Simulation summary

Within r2SCAN+rVV10, KCaAcCl6 [P-31c] is found to have a unit cell volume (18 atoms) of 589.9 Å³.
monoclinic TiSn2Pb3O9 [#6] was studied in TPSS, where its unit cell volume equals 202.0 Å³ and its number of atoms in the cell equals 15.
trigonal SrLi2O2 [#164] was studied in MACE-MPA-0 (machine-learned potential), where its cell volume V (Z = 1) equals 61.59 Å³ and its volume per atom equals 12.32 Å³.
Within DFT-HSE06, Cd2P3I [C2/c] is found to have a volume of the conventional unit cell (24 atoms) of 581.3 Å³.
Within DFT (LDA), MgIn2TiO6 [R3] is found to have a unit cell volume (hexagonal axes, Z = 3) of 331.5 Å³.
Within vdW-DF2, cubic Kr [#223] is found to have a cell volume V of 390.4 Å³ and a number of atoms in the cell of 8.
ZrTaGa4Al6 [I-42m] was studied in mBEEF (remark: doubtful: the cell isn't fully relaxed), where its cell volume (Z = 2) equals 409.9 Å³.
rutile VO2 [#136] was studied in DFT-PBEsol, where its conventional cell volume (6 atoms) equals 57.73 Å³.
orthorhombic Sn2NF4Br [#47] was studied in PBE+D3(BJ), where its unit cell volume (8 atoms) equals 177.3 Å³ and its volume per atom equals 22.17 Å³.
Within DFT-r2SCAN, NbRu4Ge3 [Pmmm] is found to have a volume of the conventional unit cell of 113.8 Å³, a number of atoms in the cell of 8 and a volume per atom of 14.23 Å³.
Within MACE-MPA-0 (machine-learned potential), Sc3YN [Pm-3m] is found to have a volume of the unit cell of 99.13 Å³ and a number of atoms in the cell of 5.
Within DFT-PBEsol, orthorhombic NiS2 [#58] is found to have a volume of the unit cell of 86.38 Å³ and a number of atoms in the cell of 6.
cubic AlGa3N4 [#215] was studied in PET-OMat-S (machine-learned potential), where its conventional cell volume equals 91.75 Å³ and its number of formula units Z equals 1.
Within r2SCAN+SOC, orthorhombic ordered BaRuAs0.5P0.5 [#74] is found to have a volume of the conventional unit cell of 679.9 Å³ and a number of atoms in the cell of 24.
Within HSEsol, tetragonal InBaLiP2 [#119] is found to have a unit cell volume (Z = 2) of 225.0 Å³.
Within r2SCANh, tetragonal FeSe [#119] is found to have a volume of the unit cell (4 atoms) of 92.64 Å³.